Simulation summary

At the HSE06 fit to orders level, TiV2O4 (No. 164) (transition: Néel) shows a paramagnetic Curie temperature θp by energy-mapping analysis with HSE06 of -615 K.
At the HSE06 fit to orders level, Mn2MoO5 (I41/amd) (transition: Néel) shows a paramagnetic Curie temperature θp by energy-mapping analysis with HSE06 of -263 K.